Simulation summary

Task: estimate the r²SCAN+rVV10 result for amorphous Ge26Ag7Se45Te22 (remark: a learned potential made the glass; its conductivities tend to be high).
Answer: Cahill-Pohl minimum thermal conductivity at 300 K 0.29 W/(m K), Cahill-Pohl minimum thermal conductivity at high temperature 0.29 W/(m K), longitudinal speed of sound 2.43 km/s and transverse speed of sound 1.31 km/s

Q: What does r²SCAN give for Nb₅Mn₄Fe (P4/mmm)?
A: The mean Bader basin volume (Nb) is 14.3 Å³, the mean Bader basin volume (Mn) is 14.2 Å³ and the mean Bader basin volume (Fe) is 14.3 Å³.

Q: What does r²SCAN give for L10 PdZn (P4/mmm)?
A: The reflectance (450 nm) is 48 %, the reflectance (550 nm) is 53 %, the reflectance (633 nm) is 64 % and the reflectance (650 nm) is 66 %.

Q: What does r²SCAN give for Ni₄In (I4/m)?
A: The site moments (Ni) is 0.45 μB.